Calculated properties

In1 Si1 Sr1 (space group C2/m)
functional: r2SCAN meta-GGA
plasma frequency: 4.10 eV
rms Fermi velocity: 7.23 ×10⁵ m/s
resistivity times mean free path: 22.0 ×10⁻¹⁶ Ω m²
lowest plasma frequency: 3.09 eV
highest plasma frequency: 5.46 eV
resistivity times mean free path along best axis: 13.0 ×10⁻¹⁶ Ω m²

B1 Fe5 Ge2 (space group I4/mcm)
functional: DFT (PBEsol)
density of states within about 0.4 eV of the Fermi level: 0.914 states/eV per atom
spin polarisation near the Fermi level: -53.73 %
largest spin moment on one atom: 2.000 μB

Ba2ZnF6 (space group Cmce), electrons
functional: r²SCAN + SOC
Seebeck coefficient at 900 K (doping 1e+18 per cm³): -577 μV/K
Seebeck coefficient at 900 K (doping 1e+19 per cm³): -380 μV/K
Seebeck coefficient at 900 K (doping 1e+20 per cm³): -192 μV/K
Seebeck coefficient at 900 K (doping 1e+21 per cm³): -58 μV/K

Fe1 Na1 O3 (space group Imma)
functional: r²SCAN+U
volume: 10 Å³ per atom

antifluorite rubidium monoxide, CB electrons
functional: HSE06 + SOC
Seebeck coefficient at 300 K (doping 1e+18 per cm³): -366 μV/K
Seebeck coefficient at 300 K (doping 1e+19 per cm³): -179 μV/K
Seebeck coefficient at 300 K (doping 1e+20 per cm³): -52 μV/K

Ba2 Mg1 O8 V2 (space group R-3m)
functional: r2SCAN meta-GGA
volume: 15 Å³ per atom

Mg8ZnN6 (space group P63/mcm), at 600 K
functional: r2SCAN meta-GGA
isochoric heat capacity: 3.09 MJ/(m³ K)
cubic forces at classical thermal displacements percent of harmonic: 22

MgHfO3 (space group R-3), (10-14) surface, ending in half a plane of O over 2 O and MgHf, from the bulk band edges
functional: r2SCAN meta-GGA
surface electron affinity: 2.0 eV

Cr3 Se8 (space group R-3)
functional: r2SCAN meta-GGA
mean Bader charge (Cr): 1.23 e
mean Bader charge (Se): -0.46 e

In2 Ni3 Pd1 Zr2 (space group P-4m2)
functional: r2SCAN meta-GGA
formation energy: -0.5 eV per atom

CrPaO4 (space group Pbcn)
functional: r²SCAN+U
electrons per atom (filled shells, Cr 3d): 4.1
band centre from the valence band top (filled shells, Cr 3d): -2.03 eV
electrons per atom (filled shells, Pa 6d): 1.5
band centre from the valence band top (filled shells, Pa 6d): -4.13 eV
electrons per atom (filled shells, Pa 5f): 1.5
band centre from the valence band top (filled shells, Pa 5f): -2.68 eV

Am1 Li1 O6 Sr1 Te1 (space group Pc)
functional: HSE06 hybrid DFT
calculated least direct gap: 3.30 eV